Simulation summary

MgTa2P6O21 [P21/c, monoclinic] / r²SCAN / shear elastic modulus 48.6 GPa / modulus of elasticity 102 GPa / Poisson's ratio σ 0.05 / ρ 3.76 g/cc / bulk modulus (K) 33.9 GPa / universal anisotropy index A^U 0.83